Calculated properties

crystal  space group  theory  remark  result
stannite CuZn2GaSe4  I-42m  HSE06  -  total magnetic moment per formula unit 0.00 μB
HfNi5  F-43m  r2SCAN  -  magnetic moment 1.49 μB per formula unit
tetragonal PdSc2N2  I4/mmm, tetragonal  r2SCAN  -  total magnetic moment per formula unit 0.00 μB
hexagonal Zr6CoBi2  P-62m, hexagonal  r2SCAN  -  magnetic moment per formula unit 0.00 μB
monoclinic CuSnO2  C2/m, monoclinic  rVV10  -  magnetic moment 0.00 μB/formula unit
Rb2TlMn2Cl7  I4/mmm  r²SCAN+U+rVV10  -  total spin moment 0.00 μB/formula unit
orthorhombic NaCu5S3  Cmcm, orthorhombic  r²SCANh  -  total spin moment per formula unit 0.00 μB
tetragonal ZnGaAlO4  P4_122, tetragonal  r2SCAN  -  net magnetic moment 0.00 μB/formula unit
monoclinic BaFe2O4·H2O  Cm, monoclinic  r²SCAN+rVV10  -  net moment 0.00 μB/formula unit
rhombohedral Bi2SeS2  R-3m, rhombohedral  r²SCAN+rVV10  -  net moment 0.00 μB/formula unit
CuFe(CN)3  P-1  r2SCAN  -  magnetic moment 0.00 μB/formula unit
orthorhombic Pt3Si  -  PBE  -  total magnetic moment 0.00 μB/formula unit
trigonal Dy2CN2O2  P-3m1, trigonal  MS0  other calculations of this phase find no net moment  magnetic moment per formula unit 10.00 μB
rock-salt EuO  -  vdW-DF-cx  -  total spin moment 6.91 μB per formula unit
AgCd3  P63/mmc  r2SCAN  -  total magnetic moment per formula unit 0.00 μB
monoclinic InGaZrSn4O13  C2/m, monoclinic  HSE06  -  total spin moment per formula unit 0.00 μB
orthorhombic SmMnO3  -  r2SCAN  4f moments left out  net magnetic moment 0.00 μB per formula unit
monoclinic BiSb7Te12  C2/m, monoclinic  r²SCAN+rVV10  -  net magnetic moment 0.00 μB/formula unit
tetragonal Cu3AlTe2I2  P-4m2, tetragonal  r2SCAN  -  net magnetic moment 0.00 μB per formula unit
monoclinic BaEuVO4  C2, monoclinic  r²SCAN+U  -  net magnetic moment 8.00 μB/formula unit
L12 NbRh3  -  r2SCAN  -  total spin moment 0.00 μB per formula unit
trigonal Li2Mg2W2O9  P-3c1, trigonal  r2SCAN  -  total spin moment 0.00 μB per formula unit
trigonal TiTa2NbCo8  P3m1, trigonal  r2SCAN  doubtful; another spin order may be lower  total spin moment 8.83 μB per formula unit
Dy6Mn23  Fm-3m  r2SCAN  4f moments left out  total spin moment 34.89 μB/formula unit